First-principles data

compound & symmetry & system & method & lowest optical phonon frequency at Γ (imaginary shown as negative) [cm^-1] \\
\hline
aluminum antimonide & P6₃/mmc, #194 & +1% (0001) biaxial strain & HSEsol & 109.7 \\
BaMgCu2P2 & P-3m1 & +1% biaxial strain in the (11-20) plane, other dimensions held & PET-MAD-S 1.6 (machine-learned potential) & 82.39 \\